Simulation summary

compound	space group	system	method	result
SrCaLa2Ru	P4/mmm	99Ru Mössbauer spectrum	DFT (r2SCAN)	Ru Mössbauer shift δ (w.r.t. Ru metal) -0.02 mm/s; e²qQ for Ru -0.89 mm/s; EFG Vzz (Ru) -11.4 ×10²¹ V/m²; ruthenium electric field gradient (EFG) asymmetry parameter 0.00
Ru2PdZn9	P4/mmm	99Ru Mössbauer spectrum	DFT (r2SCAN)	Ru Mössbauer shift δ (w.r.t. Ru metal) -0.70 mm/s; e²qQ for Ru -0.10 mm/s; EFG Vzz (Ru) -1.25 ×10²¹ V/m²; ruthenium electric field gradient (EFG) asymmetry parameter 0.00
Sc2RuC2	P4/mbm	99Ru Mössbauer spectrum	DFT (r2SCAN)	Ru Mössbauer shift δ (w.r.t. Ru metal) -0.23 mm/s; e²qQ for Ru -0.04 mm/s
Y3RuZn2	P4/mmm	99Ru Mössbauer spectrum	DFT (r2SCAN)	Ru Mössbauer shift δ (w.r.t. Ru metal) -0.12 mm/s; e²qQ for Ru 0.23 mm/s; EFG Vzz (Ru) 3.00 ×10²¹ V/m²; ruthenium electric field gradient (EFG) asymmetry parameter 0.00
Y2ScRuGa3Ge2	Amm2	99Ru Mössbauer spectrum	DFT (r2SCAN)	Ru Mössbauer shift δ (w.r.t. Ru metal) -0.32 mm/s; e²qQ for Ru 0.20 mm/s; EFG Vzz (Ru) 2.61 ×10²¹ V/m²; ruthenium electric field gradient (EFG) asymmetry parameter 0.83
NiRuSn4	I4/mcm	99Ru Mössbauer spectrum	DFT (r2SCAN)	Ru Mössbauer shift δ (w.r.t. Ru metal) -0.60 mm/s; e²qQ for Ru 0.22 mm/s; EFG Vzz (Ru) 2.83 ×10²¹ V/m²; ruthenium electric field gradient (EFG) asymmetry parameter 0.00
La4Ni3Ru	Pmm2	99Ru Mössbauer spectrum	DFT (r2SCAN)	Ru Mössbauer shift δ (w.r.t. Ru metal) 0.03 mm/s; e²qQ for Ru 0.20 mm/s; EFG Vzz (Ru) 2.64 ×10²¹ V/m²; ruthenium electric field gradient (EFG) asymmetry parameter 0.41
HfZrFeRu	F-43m	99Ru Mössbauer spectrum	DFT (r2SCAN)	Ru Mössbauer shift δ (w.r.t. Ru metal) 0.14 mm/s; e²qQ for Ru -0.08 mm/s; EFG Vzz (Ru) -0.97 ×10²¹ V/m²; ruthenium electric field gradient (EFG) asymmetry parameter 0.00
InAlRuO6	P-31c	99Ru Mössbauer spectrum	DFT (r2SCAN)	Ru Mössbauer shift δ (w.r.t. Ru metal) 0.28 mm/s; e²qQ for Ru 0.24 mm/s; EFG Vzz (Ru) 3.14 ×10²¹ V/m²; ruthenium electric field gradient (EFG) asymmetry parameter 0.00
RuRhSb6	C2/m	99Ru Mössbauer spectrum	r²SCAN+rVV10	Ru Mössbauer shift δ (w.r.t. Ru metal) -0.46 mm/s; e²qQ for Ru 0.30 mm/s; EFG Vzz (Ru) 3.82 ×10²¹ V/m²; ruthenium electric field gradient (EFG) asymmetry parameter 0.13